Simulation summary

Ca5SrP4 (P-3m1), start: r²SCAN by GW (G0W0@r²SCAN) => calculated band gap Eg 2.8 eV
PdSe6Br2 (P-1) by DFT-HSE06 => calculated band gap Eg 1.6 eV